DFT results

r2SCAN run on InSc2Zr (P4/mmm, No. 123) finished: conventional cell volume = 92.58 Å³, number of formula units Z = 1
PET-OMat-S (machine-learned potential) run on BaIr (Pnma, No. 62) finished: cell volume V = 250.3 Å³, number of atoms in the cell = 8
r2SCAN run on Mo2RuH2 (P3m1, No. 156) finished: unit-cell volume = 96.90 Å³, number of formula units Z = 2
PET-OMat-S (machine-learned potential) run on CeCd3 (I4/mmm, No. 139) finished: cell volume V (Z = 2) = 198.2 Å³
r2SCAN+U+rVV10 run on Fr2WI6 (Fm-3m) finished: unit cell volume = 1541 Å³, number of formula units Z = 4, volume per atom = 42.80 Å³
r2SCAN run on Hf3ZrCo4Zn4 (Cm, No. 8) finished: unit-cell volume = 356.6 Å³, number of atoms in the cell = 24
HSEsol run on AuSi2P3 (P3m1, No. 156) finished: unit cell volume = 110.4 Å³, number of atoms in the cell = 6
PET-OMat-S (machine-learned potential) run on titanium trialuminide (TiAl3) (C2/m, No. 12) finished: volume of the conventional unit cell = 264.9 Å³, number of atoms in the cell = 16, volume per atom = 16.56 Å³
r2SCAN run on ZnIn5Ga4 (C2/m, No. 12) finished: volume of the unit cell = 443.4 Å³, number of atoms in the cell = 20
r2SCAN+rVV10 run on RbIrS2 (R-3m, No. 166) finished: cell volume V (hexagonal axes) = 249.0 Å³, number of atoms in the cell = 12
BLYP run on TiCuGa2 (P4/mmm, No. 123) finished: volume of the unit cell (Z = 1) = 62.15 Å³, volume per atom = 15.54 Å³
r2SCAN+rVV10 run on indium orthophosphate (InPO4) (Imma, No. 74) finished: unit cell volume (72 atoms) = 999.4 Å³
PET-OMAD-S (machine-learned potential) run on Hg2Cd3S3Te2 (R3m, No. 160) finished: unit cell volume (hexagonal axes) = 854.8 Å³, number of atoms in the cell = 30, volume per atom = 28.49 Å³
HSE06+D3 run on Al2W3O12 (Pbcn) (remark: D3 may have made this false) finished: volume of the conventional unit cell (Z = 4) = 1023 Å³
r2SCAN run on Sc7Ta8N16 (R-3m, No. 166) finished: unit cell volume (hexagonal axes, 93 atoms) = 994.2 Å³, volume per atom = 10.69 Å³
LDA run on CdSnS2 (P4mm, No. 99) finished: unit-cell volume (4 atoms) = 90.35 Å³
r2SCAN+rVV10 run on MoPt2S5Te (Cm, No. 8) finished: cell volume = 378.3 Å³, number of formula units Z = 2, volume per atom = 21.02 Å³
r2SCAN run on LuScSnI2 (P2/m, No. 10) finished: cell volume (10 atoms) = 335.6 Å³
PBE run on cubic dicalcium stannide finished: volume of the conventional unit cell (Z = 4) = 433.8 Å³
r2SCAN+rVV10 run on PdBi2 (P-3m1) finished: cell volume V (3 atoms) = 77.40 Å³, volume per atom = 25.80 Å³
PBEsol run on Fe2Rh2Pd3 (R3m, No. 160) finished: cell volume V (hexagonal axes) = 283.5 Å³, number of formula units Z = 3
r2SCAN run on EuTiO3Cl (C2/m, No. 12) finished: cell volume V = 369.6 Å³, number of formula units Z = 4
r2SCAN run on Ti3MoN2 (Imm2, No. 44) finished: cell volume = 149.1 Å³, number of formula units Z = 2
r2SCAN run on chalcopyrite copper indium disulfide finished: cell volume (16 atoms) = 339.2 Å³, volume per atom = 21.20 Å³